formula, symmetry, system, method, remark, result
Mg4MnO5, I4/m, temperature: 300, Boltzmann equation in r2SCAN+U, without scattering by spins, "directionally averaged κL at room temperature (BTE, r2SCAN+U) 19.27 W/(m K); smallest principal value of the r2SCAN+U lattice thermal conductivity tensor at room temperature 18.8 W/(m K); κL,max/κL,min at room temperature from the r²SCAN+U phonon BTE 1.04"
RhTiSbO6, P4_2nm, temperature: 300, Boltzmann equation in r2SCAN+U, -, "directionally averaged κL at room temperature (BTE, r2SCAN+U) 22.43 W/(m K); smallest principal value of the lattice thermal conductivity tensor at room temperature from the Boltzmann transport equation with r²SCAN+U 21.52 W/(m K); κL,max/κL,min at room temperature from the r²SCAN+U phonon BTE 1.13; mean phonon Γ/ω at room temperature (r2SCAN+U BTE) 0.92 %; wave-like tunneling fraction of the lattice thermal conductivity at room temperature from the Boltzmann transport equation with r2SCAN+U 1.85 %"